Simulation summary

r²SCAN predicts that Au6 Hf1 Sc1 (C2/m, #12) has an Im ε_inter at ħω = 3 eV of 12 and an Im ε_inter at ħω = 5 eV of 12.
r²SCAN gives NbIr2Cu (I4/mmm) an Im ε_inter at ħω = 3 eV of 26 and an Im ε_inter at ħω = 5 eV of 12.
r²SCAN gives C1 Ga6 Ta10 (P3̄1m, #162) an Im ε_inter at ħω = 3 eV of 16 and an Im ε_inter at ħω = 5 eV of 11.
r²SCAN gives La4IrSn2 (C2/m) an Im ε_inter at ħω = 3 eV of 13 and an Im ε_inter at ħω = 5 eV of 10.
r²SCAN gives Ga1 Pd1 Pt1 Ti1 (I4̄m2, #119) an Im ε_inter at ħω = 0.5 eV of 61, an Im ε_inter at ħω = 0.75 eV of 53, an Im ε_inter at ħω = 1 eV of 41, an Im ε_inter at ħω = 1.25 eV of 31, an Im ε_inter at ħω = 1.5 eV of 29 and an Im ε_inter at ħω = 2 eV of 20.
r²SCAN predicts that Hg1 Mg3 Pt2 (P4/mmm, #123) has an Im ε_inter at ħω = 0.5 eV of 92, an Im ε_inter at ħω = 0.75 eV of 37, an Im ε_inter at ħω = 1 eV of 27, an Im ε_inter at ħω = 1.25 eV of 27, an Im ε_inter at ħω = 1.5 eV of 17 and an Im ε_inter at ħω = 2 eV of 13.
r²SCAN gives In3 Pu1 (Pm3̄m, #221) an Im ε_inter at ħω = 0.5 eV of 78, an Im ε_inter at ħω = 0.75 eV of 70, an Im ε_inter at ħω = 1 eV of 56, an Im ε_inter at ħω = 1.25 eV of 50, an Im ε_inter at ħω = 1.5 eV of 44 and an Im ε_inter at ħω = 2 eV of 29.
r2SCAN+rVV10 predicts that LaI2 (I4/mmm) has an Im ε_inter at ħω = 0.5 eV of 0.51, an Im ε_inter at ħω = 0.75 eV of 2.7, an Im ε_inter at ħω = 1 eV of 5.3, an Im ε_inter at ħω = 1.25 eV of 6.9, an Im ε_inter at ħω = 1.5 eV of 2.9 and an Im ε_inter at ħω = 2 eV of 1.7.
r²SCAN predicts that Be2 Ru1 (P6₃/mmc, #194) has an Im ε_inter at ħω = 3 eV of 16 and an Im ε_inter at ħω = 5 eV of 6.2.
r²SCAN predicts that Al1 Mg11 Y1 (C2/m, #12) has an Im ε_inter at ħω = 3 eV of 6.3 and an Im ε_inter at ħω = 5 eV of 1.3.
r²SCAN predicts that Ag1 Ca1 Si2 (Pnma, #62) has an Im ε_inter at ħω = 3 eV of 15 and an Im ε_inter at ħω = 5 eV of 7.5.
r²SCAN predicts that Cu4 Ge1 Pd1 (C2/m, #12) has an Im ε_inter at ħω = 3 eV of 9.5 and an Im ε_inter at ħω = 5 eV of 7.0.